Simulation summary

We ran HSE06 with spin–orbit coupling on holes in BaSrCu2Se2F2 (space group P4mm) and found that its thermopower S with 1e+18 carriers/cm³ at 600 K is 641 μV/K, its thermopower S with 1e+19 carriers/cm³ at 600 K is 444 μV/K, its thermopower S with 1e+20 carriers/cm³ at 600 K is 254 μV/K and its thermopower S with 1e+21 carriers/cm³ at 600 K is 100 μV/K.

When holes in orthorhombic LiMo2O9As (space group Pmmn) is calculated with HSE06 with spin–orbit coupling, the thermopower S with 1e+18 carriers/cm³ at 600 K is 799 μV/K, the thermopower S with 1e+19 carriers/cm³ at 600 K is 601 μV/K, the thermopower S with 1e+20 carriers/cm³ at 600 K is 403 μV/K and the thermopower S with 1e+21 carriers/cm³ at 600 K is 209 μV/K.

We ran r²SCAN with spin–orbit coupling on free carriers (electrons) in monoclinic strontium magnesium diphosphate (space group P2_1/c) and found that its thermopower S with 1e+18 carriers/cm³ at 600 K is -492 μV/K, its thermopower S with 1e+19 carriers/cm³ at 600 K is -296 μV/K and its thermopower S with 1e+20 carriers/cm³ at 600 K is -122 μV/K.

When electrons in rock-salt KCl (space group Fm-3m) is calculated with HSE06 with spin–orbit coupling, the thermopower S with 1e+18 carriers/cm³ at 600 K is -478 μV/K, the thermopower S with 1e+19 carriers/cm³ at 600 K is -283 μV/K and the thermopower S with 1e+20 carriers/cm³ at 600 K is -113 μV/K.

We ran HSE06 with spin–orbit coupling on free carriers (electrons) in orthorhombic CdCu2SiS4 (space group Pmn2_1) and found that its thermopower S with 1e+18 carriers/cm³ at 600 K is -403 μV/K, its thermopower S with 1e+19 carriers/cm³ at 600 K is -213 μV/K and its thermopower S with 1e+20 carriers/cm³ at 600 K is -73 μV/K.

When holes in ADP (ADP) (space group I-42d) is calculated with r²SCAN with spin–orbit coupling (remark: The holes are so heavy that they may hop rather than move in bands, which the calculation assumes), the thermopower S with 1e+18 carriers/cm³ at 600 K is 864 μV/K, the thermopower S with 1e+19 carriers/cm³ at 600 K is 666 μV/K, the thermopower S with 1e+20 carriers/cm³ at 600 K is 467 μV/K and the thermopower S with 1e+21 carriers/cm³ at 600 K is 268 μV/K.

We ran r²SCAN with spin–orbit coupling on free carriers (electrons) in tetragonal YBaSe2F (space group P4/mmm) and found that its thermopower S with 1e+18 carriers/cm³ at 600 K is -488 μV/K, its thermopower S with 1e+19 carriers/cm³ at 600 K is -293 μV/K and its thermopower S with 1e+20 carriers/cm³ at 600 K is -123 μV/K.

When holes in LiBaPO4 (space group P31c) is calculated with r²SCAN with spin–orbit coupling, the thermopower S with 1e+18 carriers/cm³ at 600 K is 781 μV/K, the thermopower S with 1e+19 carriers/cm³ at 600 K is 582 μV/K, the thermopower S with 1e+20 carriers/cm³ at 600 K is 385 μV/K and the thermopower S with 1e+21 carriers/cm³ at 600 K is 196 μV/K.

We ran HSE06 with spin–orbit coupling on holes in tetragonal TiPtSr2O6 (space group I4/m) and found that its thermopower S with 1e+18 carriers/cm³ at 600 K is 785 μV/K, its thermopower S with 1e+19 carriers/cm³ at 600 K is 587 μV/K, its thermopower S with 1e+20 carriers/cm³ at 600 K is 389 μV/K and its thermopower S with 1e+21 carriers/cm³ at 600 K is 197 μV/K.

We ran HSE06 with spin–orbit coupling on free carriers (electrons) in rhombohedral Zn4KSb3O12 (space group R3) and found that its thermopower S with 1e+18 carriers/cm³ at 600 K is -429 μV/K, its thermopower S with 1e+19 carriers/cm³ at 600 K is -236 μV/K and its thermopower S with 1e+20 carriers/cm³ at 600 K is -83 μV/K.

When free carriers (electrons) in monoclinic Ca2LiSiN3 (space group P2_1/c) is calculated with HSE06 with spin–orbit coupling, the thermopower S with 1e+18 carriers/cm³ at 600 K is -620 μV/K, the thermopower S with 1e+19 carriers/cm³ at 600 K is -424 μV/K, the thermopower S with 1e+20 carriers/cm³ at 600 K is -247 μV/K and the thermopower S with 1e+21 carriers/cm³ at 600 K is -102 μV/K.

We ran HSE06 with spin–orbit coupling on holes in La3Ga5SnO14 (space group P321) and found that its thermopower S with 1e+18 carriers/cm³ at 600 K is 807 μV/K, its thermopower S with 1e+19 carriers/cm³ at 600 K is 609 μV/K, its thermopower S with 1e+20 carriers/cm³ at 600 K is 411 μV/K and its thermopower S with 1e+21 carriers/cm³ at 600 K is 216 μV/K.

We ran HSE06 with spin–orbit coupling on free carriers (electrons) in monoclinic C4H14CdCl4N2 (space group P2_1/c) and found that its thermopower S with 1e+18 carriers/cm³ at 600 K is -571 μV/K, its thermopower S with 1e+19 carriers/cm³ at 600 K is -373 μV/K, its thermopower S with 1e+20 carriers/cm³ at 600 K is -185 μV/K and its thermopower S with 1e+21 carriers/cm³ at 600 K is -39 μV/K.

We ran HSE06 with spin–orbit coupling on holes in tetragonal SnHfO4 (space group I4_1md) and found that its thermopower S with 1e+18 carriers/cm³ at 600 K is 655 μV/K, its thermopower S with 1e+19 carriers/cm³ at 600 K is 457 μV/K, its thermopower S with 1e+20 carriers/cm³ at 600 K is 263 μV/K and its thermopower S with 1e+21 carriers/cm³ at 600 K is 100 μV/K.

When free carriers (electrons) in tetragonal barium indium oxide (space group P4/mmm) is calculated with r²SCAN with spin–orbit coupling (remark: The undoped crystal's own electrons and holes change the coefficient by 10 μV/K or more up to 10¹⁸ per cm³ at 900 K, and the second set's often at heavier doping and lower temperature too. Those values hang on the gap, and on giving electrons and holes the same relaxation time. r2SCAN usually makes a gap too narrow. HSE06 gives these bands a gap of 1.45 eV), the thermopower S with 1e+18 carriers/cm³ at 600 K is -395 μV/K, the thermopower S with 1e+19 carriers/cm³ at 600 K is -207 μV/K and the thermopower S with 1e+20 carriers/cm³ at 600 K is -70 μV/K.

When holes in cubic AuSr2Sb (space group Fm-3m) is calculated with r²SCAN with spin–orbit coupling (remark: The undoped crystal's own electrons and holes change the coefficient by 10 μV/K or more up to 10¹⁸ per cm³ at 600 K and up to 10¹⁹ at 900 K, and the second set's often at heavier doping and lower temperature too. Those values hang on the gap, and on giving electrons and holes the same relaxation time. r2SCAN usually makes a gap too narrow. HSE06 gives these bands a gap of 0.70 eV), the thermopower S with 1e+18 carriers/cm³ at 600 K is 564 μV/K, the thermopower S with 1e+19 carriers/cm³ at 600 K is 382 μV/K, the thermopower S with 1e+20 carriers/cm³ at 600 K is 203 μV/K and the thermopower S with 1e+21 carriers/cm³ at 600 K is 89 μV/K.

We ran HSE06 with spin–orbit coupling on holes in orthorhombic HfZnBa2S5 (space group Cmc2_1) and found that its thermopower S with 1e+18 carriers/cm³ at 600 K is 663 μV/K, its thermopower S with 1e+19 carriers/cm³ at 600 K is 466 μV/K, its thermopower S with 1e+20 carriers/cm³ at 600 K is 275 μV/K and its thermopower S with 1e+21 carriers/cm³ at 600 K is 116 μV/K.

We ran r²SCAN with spin–orbit coupling on holes in Sr5Si2N6 (space group C2/c) and found that its thermopower S with 1e+18 carriers/cm³ at 600 K is 654 μV/K, its thermopower S with 1e+19 carriers/cm³ at 600 K is 456 μV/K, its thermopower S with 1e+20 carriers/cm³ at 600 K is 262 μV/K and its thermopower S with 1e+21 carriers/cm³ at 600 K is 97 μV/K.

When free carriers (electrons) in Aurivillius-phase barium bismuth tantalate (space group I4/mmm) is calculated with r²SCAN with spin–orbit coupling, the thermopower S with 1e+18 carriers/cm³ at 600 K is -626 μV/K, the thermopower S with 1e+19 carriers/cm³ at 600 K is -428 μV/K, the thermopower S with 1e+20 carriers/cm³ at 600 K is -236 μV/K and the thermopower S with 1e+21 carriers/cm³ at 600 K is -65 μV/K.

We ran r²SCAN with spin–orbit coupling on holes in orthorhombic BiCd2O6As (space group Cmc2_1) (remark: The holes are so heavy that they may hop rather than move in bands, which the calculation assumes) and found that its thermopower S with 1e+18 carriers/cm³ at 600 K is 830 μV/K, its thermopower S with 1e+19 carriers/cm³ at 600 K is 632 μV/K, its thermopower S with 1e+20 carriers/cm³ at 600 K is 433 μV/K and its thermopower S with 1e+21 carriers/cm³ at 600 K is 233 μV/K.

We ran r²SCAN with spin–orbit coupling on free carriers (electrons) in triclinic SnZnF4 (space group P-1) and found that its thermopower S with 1e+18 carriers/cm³ at 600 K is -541 μV/K, its thermopower S with 1e+19 carriers/cm³ at 600 K is -344 μV/K, its thermopower S with 1e+20 carriers/cm³ at 600 K is -160 μV/K and its thermopower S with 1e+21 carriers/cm³ at 600 K is -63 μV/K.

When free carriers (electrons) in trigonal Mo2WTe4Se2 (space group P3m1) is calculated with r²SCAN with spin–orbit coupling (remark: The undoped crystal's own electrons and holes change the coefficient by 10 μV/K or more up to 10¹⁸ per cm³ at 600 K and up to 10¹⁹ at 900 K, and the second set's often at heavier doping and lower temperature too. Those values hang on the gap, and on giving electrons and holes the same relaxation time. r2SCAN usually makes a gap too narrow. HSE06 gives these bands a gap of 0.71 eV), the thermopower S with 1e+18 carriers/cm³ at 600 K is -386 μV/K, the thermopower S with 1e+19 carriers/cm³ at 600 K is -324 μV/K and the thermopower S with 1e+20 carriers/cm³ at 600 K is -134 μV/K.

When holes in Al2Se5 (space group C2/m) is calculated with r²SCAN with spin–orbit coupling, the thermopower S with 1e+18 carriers/cm³ at 600 K is 617 μV/K, the thermopower S with 1e+19 carriers/cm³ at 600 K is 420 μV/K, the thermopower S with 1e+20 carriers/cm³ at 600 K is 238 μV/K and the thermopower S with 1e+21 carriers/cm³ at 600 K is 101 μV/K.

When free carriers (electrons) in beta-zirconium nitride iodide is calculated with HSE06 with spin–orbit coupling, the thermopower S with 1e+18 carriers/cm³ at 600 K is -636 μV/K, the thermopower S with 1e+19 carriers/cm³ at 600 K is -438 μV/K, the thermopower S with 1e+20 carriers/cm³ at 600 K is -240 μV/K and the thermopower S with 1e+21 carriers/cm³ at 600 K is -60 μV/K.

When electrons in CdIn4P4S (space group R3m) is calculated with HSE06 with spin–orbit coupling, the thermopower S with 1e+18 carriers/cm³ at 600 K is -297 μV/K and the thermopower S with 1e+19 carriers/cm³ at 600 K is -127 μV/K.

When free carriers (electrons) in monoclinic PdMgLa2O6 (space group P2_1/c) is calculated with r²SCAN with spin–orbit coupling, the thermopower S with 1e+18 carriers/cm³ at 600 K is -748 μV/K, the thermopower S with 1e+19 carriers/cm³ at 600 K is -550 μV/K, the thermopower S with 1e+20 carriers/cm³ at 600 K is -353 μV/K and the thermopower S with 1e+21 carriers/cm³ at 600 K is -164 μV/K.

We ran HSE06 with spin–orbit coupling on holes in orthorhombic tungstic oxide (space group Cmcm) and found that its thermopower S with 1e+18 carriers/cm³ at 600 K is 783 μV/K, its thermopower S with 1e+19 carriers/cm³ at 600 K is 585 μV/K, its thermopower S with 1e+20 carriers/cm³ at 600 K is 386 μV/K and its thermopower S with 1e+21 carriers/cm³ at 600 K is 189 μV/K.

We ran r²SCAN with spin–orbit coupling on holes in Ba3Mg2Cu2Sb4 (space group P-3m1) (remark: The undoped crystal's own electrons and holes change the coefficient by 10 μV/K or more up to 10¹⁹ per cm³ at 600 K and up to 10¹⁹ at 900 K, and the second set's often at heavier doping and lower temperature too. Those values hang on the gap, and on giving electrons and holes the same relaxation time. r2SCAN usually makes a gap too narrow. HSE06 gives these bands a gap of 0.56 eV) and found that its thermopower S with 1e+18 carriers/cm³ at 600 K is 138 μV/K, its thermopower S with 1e+19 carriers/cm³ at 600 K is 197 μV/K and its thermopower S with 1e+20 carriers/cm³ at 600 K is 96 μV/K.

We ran r²SCAN with spin–orbit coupling on free carriers (electrons) in tetragonal ordered Mg0.5Hg0.25Cd0.25S (space group I-42m) and found that its thermopower S with 1e+18 carriers/cm³ at 600 K is -392 μV/K, its thermopower S with 1e+19 carriers/cm³ at 600 K is -203 μV/K and its thermopower S with 1e+20 carriers/cm³ at 600 K is -67 μV/K.

We ran r²SCAN with spin–orbit coupling on free carriers (electrons) in monoclinic InCuSrS3 (space group P2_1/m) (remark: The undoped crystal's own electrons and holes change the coefficient by 10 μV/K or more up to 10¹⁸ per cm³ at 900 K, and the second set's often at heavier doping and lower temperature too. Those values hang on the gap, and on giving electrons and holes the same relaxation time. r2SCAN usually makes a gap too narrow. HSE06 gives these bands a gap of 1.67 eV) and found that its thermopower S with 1e+18 carriers/cm³ at 600 K is -508 μV/K, its thermopower S with 1e+19 carriers/cm³ at 600 K is -320 μV/K, its thermopower S with 1e+20 carriers/cm³ at 600 K is -176 μV/K and its thermopower S with 1e+21 carriers/cm³ at 600 K is -96 μV/K.

We ran r²SCAN with spin–orbit coupling on free carriers (electrons) in orthorhombic BaCsPS4 (space group Pnma) and found that its thermopower S with 1e+18 carriers/cm³ at 600 K is -537 μV/K, its thermopower S with 1e+19 carriers/cm³ at 600 K is -340 μV/K, its thermopower S with 1e+20 carriers/cm³ at 600 K is -158 μV/K and its thermopower S with 1e+21 carriers/cm³ at 600 K is -49 μV/K.

We ran r²SCAN with spin–orbit coupling on holes in triclinic zinc pyrosulfate (space group P-1) (remark: The holes are so heavy that they may hop rather than move in bands, which the calculation assumes) and found that its thermopower S with 1e+18 carriers/cm³ at 600 K is 778 μV/K, its thermopower S with 1e+19 carriers/cm³ at 600 K is 580 μV/K, its thermopower S with 1e+20 carriers/cm³ at 600 K is 381 μV/K and its thermopower S with 1e+21 carriers/cm³ at 600 K is 179 μV/K.